First-principles data

We ran r2SCAN+rVV10 on non-crystalline Ag–Sb–Te–Se (23 at.% Ag, 23 at.% Sb, 27 at.% Te and 27 at.% Se) (remark: a learned potential made the glass) and found that its harmonic cV at 100 K is 0.189 J/g·K, its harmonic cV at 150 K is 0.209 J/g·K, its harmonic cV at 200 K is 0.218 J/g·K, its harmonic cV at 250 K is 0.222 J/g·K, its harmonic cV at room temperature is 0.224 J/g·K and its harmonic cV at 400 K is 0.227 J/g·K. We ran r2SCAN+rVV10 on amorphous Si53Al47 oxynitride with 25% N (remark: a learned potential made the glass) and found that its harmonic cV at 100 K is 0.222 J/g·K, its harmonic cV at 150 K is 0.383 J/g·K, its harmonic cV at 200 K is 0.526 J/g·K, its harmonic cV at 250 K is 0.646 J/g·K, its harmonic cV at room temperature is 0.745 J/g·K and its harmonic cV at 400 K is 0.891 J/g·K. We ran r2SCAN+rVV10 on non-crystalline hafnium titanium oxide (Ti/(Hf+Ti) = 0.47) (remark: a learned potential made the glass) and found that its harmonic cV at 500 K is 0.444 J/g·K and its harmonic cV at 600 K is 0.460 J/g·K. We ran r2SCAN+rVV10 on amorphous Ge23Sb18Te48Se11 (remark: a learned potential made the glass) and found that its harmonic cV at 500 K is 0.227 J/g·K and its harmonic cV at 600 K is 0.228 J/g·K. When non-crystalline SiYBOx (Si:Y:B = 49:30:21) is calculated with r2SCAN+rVV10 (remark: a learned potential made the glass), the harmonic cV at 500 K is 0.778 J/g·K and the harmonic cV at 600 K is 0.824 J/g·K. We ran r2SCAN+rVV10 on non-crystalline C3H2 (mass density 2.391 g cm⁻³) (remark: a learned potential made the glass; the glass is under strong stress) and found that its harmonic cV at 500 K is 1.55 J/g·K and its harmonic cV at 600 K is 1.82 J/g·K. When a-W–Zr (76 at.% W and 24 at.% Zr) is calculated with r²SCAN (remark: a learned potential made the glass; some cells are partly ordered), the harmonic cV at 500 K is 0.152 J/g·K and the harmonic cV at 600 K is 0.153 J/g·K. We ran r2SCAN+rVV10 on non-crystalline TaPbAlOx (Ta:Pb:Al = 58:31:11) (remark: a learned potential made the glass) and found that its harmonic cV at 100 K is 0.133 J/g·K, its harmonic cV at 150 K is 0.183 J/g·K, its harmonic cV at 200 K is 0.222 J/g·K, its harmonic cV at 250 K is 0.251 J/g·K, its harmonic cV at room temperature is 0.273 J/g·K and its harmonic cV at 400 K is 0.302 J/g·K. We ran r2SCAN+rVV10 on non-crystalline indium tin zinc oxide (In0.39Sn0.39Zn0.22O1.585) (remark: a learned potential made the glass) and found that its harmonic cV at 500 K is 0.446 J/g·K and its harmonic cV at 600 K is 0.459 J/g·K. We ran r2SCAN+rVV10 on non-crystalline SiN (atomic ratio Si:N = 74:26, mass density 2.586 g cm⁻³) (remark: a learned potential made the glass) and found that its harmonic cV at 500 K is 0.878 J/g·K and its harmonic cV at 600 K is 0.916 J/g·K. When amorphous Al82Zr18 oxide is calculated with r2SCAN+rVV10 (remark: a learned potential made the glass), the harmonic cV at 500 K is 0.852 J/g·K and the harmonic cV at 600 K is 0.895 J/g·K. When amorphous As42Ge13Te25Se20 is calculated with r2SCAN+rVV10 (remark: a learned potential made the glass), the harmonic cV at 100 K is 0.201 J/g·K, the harmonic cV at 150 K is 0.237 J/g·K, the harmonic cV at 200 K is 0.255 J/g·K, the harmonic cV at 250 K is 0.264 J/g·K, the harmonic cV at room temperature is 0.269 J/g·K and the harmonic cV at 400 K is 0.274 J/g·K.